Simulation summary

- monolayer PbI₂ stacked on monolayer BiClTe: r2SCAN+rVV10 with HSE06 band edges (remark: this method failed a lab check: barrier for holes) valence band discontinuity ΔE_v (positive if higher in BiClTe) 0.833 eV
- VNi₄Ir (C2/m, No. 12): DFT-r2SCAN (remark: metallic, and in good metals electrons carry most of the heat) K/μ 2.33, longitudinal sound velocity 5.78 km/s, shear wave velocity 3.02 km/s, mean acoustic wave velocity 3.38 km/s, Debye temperature θ_D 447 K, lower limit of lattice thermal conductivity 1.3 W/m-K
- amorphous Fe70B17Si13: DFT-r2SCAN (remark: a learned potential made the glass) harmonic phonon specific heat at 100 K 0.237 J/g·K, harmonic phonon specific heat at 150 K 0.345 J/g·K, harmonic phonon specific heat at 200 K 0.410 J/g·K, harmonic phonon specific heat at 250 K 0.451 J/g·K, harmonic phonon specific heat at 300 K 0.478 J/g·K, harmonic phonon specific heat at 400 K 0.509 J/g·K
- BaRh₂GeP, (100)-oriented film, slab thickness of about 8 Å: DFT-r2SCAN calculated energy band gap 0.00 eV
- Ga₄N₂PAs (P3m1, No. 156), ordered, space group P3m1, 40% unlike pairs: DFT-HSE06 electronic density of states near the Fermi level (within about 0.4 eV) 0.046 states/eV per atom
- Tl₃NdY₂Se₆ (C2/m, No. 12): r2SCAN+rVV10 atomic volume 29.2 Å³ per atom
- SiC2H4F4 (P-1), (1-10) surface: r2SCAN+rVV10 γ_surf 0.06 J m-2
- Ni₃ZnGa₃ (R3̄m, No. 166): DFT-r2SCAN Ni 3d projected DOS at the Fermi level (states/eV per Ni atom) 0.60, Zn 3d projected DOS at the Fermi level (states/eV per Zn atom) 0.015, Ga 4s projected DOS at the Fermi level (states/eV per Ga atom) 0.057, Ga 4p projected DOS at the Fermi level (states/eV per Ga atom) 0.37
- Sr₅Cu₂N₄ (P4/ncc, No. 130): r2SCAN shifted to the HSE06 gap calculated energy difference ΔE (absorption onset minus band gap) 0.04 eV, absorption threshold for vertical transitions at α = 10 μm⁻¹ 1.18 eV, coefficient of direct absorption for 589 nm light 5.7 per μm, ideal PCE at 0.5 μm absorber thickness (direct transitions only) 24.3 %
- LiCuUS4 (Imm2): DFT-r2SCAN magnetic moment per atom 0.00 μB per atom
- zinc-blende GaP (F-43m), Te on P's site: DFT-HSE06 defect magnetic moment μ in the q = +1 state 0 μ_B
- I4/mmm Ba2PbO4(001) on F-43m SiC(100): r2SCAN+rVV10 work of separation per unit area 3.28 J m-2, minimum atom–atom distance between film and substrate 1.61 Å, dipole potential step across the interface -2.82 eV